DFT results

With DFT (PBEsol), we obtain for copper dialuminide (space group Cmmm) a unit cell volume of 171.3 Å³ and a number of atoms in the cell of 12.

With r2SCAN meta-GGA, we obtain for TaMoRhPt (space group Pmmm) a unit-cell volume (4 atoms) of 61.21 Å³.

With DFT (PBEsol), we obtain for C3Hf4TaV (space group P3m1) a unit-cell volume of 131.5 Å³, a number of formula units Z of 1 and a volume per atom of 14.61 Å³.

Calculations on Nd6O12Sb (space group R-3) with r2SCAN meta-GGA yield a conventional cell volume (hexagonal axes, Z = 3) of 871.0 Å³ and a volume per atom of 15.28 Å³.

With BEEF-vdW, we obtain for molybdenum (space group Fd-3m) a volume of the unit cell (24 atoms) of 396.4 Å³.

With r2SCAN meta-GGA, we obtain for Fe3Si5Y2 (space group Ibam) a volume of the conventional unit cell of 600.4 Å³ and a number of formula units Z of 4.

Calculations on AgGaIrTi (space group F-43m) with DFT (PBEsol) yield a unit cell volume of 240.1 Å³ and a number of formula units Z of 4.

Calculations on CoHf5Zn4 (space group P4/mmm) with SevenNet-l3i5 (machine-learned potential) (remark: doubtful: it relaxed to a cell whose proportions differ from the given one's by over 8%) yield a cell volume of 175.4 Å³ and a number of atoms in the cell of 10.

Calculations on SbSe4Sn2 (space group Fdd2) with r2SCAN meta-GGA yield a unit cell volume of 1603 Å³, a number of formula units Z of 8 and a volume per atom of 28.62 Å³.

Calculations on PdSe (space group P42/mmc) with DFT-LDA yield a unit cell volume of 84.52 Å³ and a number of formula units Z of 2.

Calculations on Nb5Pd2Ta2 (space group P-1) with r2SCAN meta-GGA yield a unit cell volume (Z = 1) of 154.9 Å³.

Calculations on FeIn2MnO6 (space group R3m) with r2SCAN+U yield a volume of the conventional unit cell (hexagonal axes, 30 atoms) of 351.9 Å³.

Calculations on In3AlP3N (space group Pmm2) with HSE06 hybrid DFT yield a unit-cell volume of 167.9 Å³ and a number of atoms in the cell of 8.

With r2SCAN+rVV10, we obtain for HgS4SiSr (space group Pnn2) a volume of the conventional unit cell of 667.5 Å³ and a number of atoms in the cell of 28.

Calculations on F6FeZr (space group P-1) with r2SCAN+U yield a cell volume V of 124.2 Å³ and a number of atoms in the cell of 8.

Calculations on BaCaSi4 (space group C2221) with PET-MAD-S 1.6 (machine-learned potential) yield a unit cell volume of 559.4 Å³ and a number of formula units Z of 4.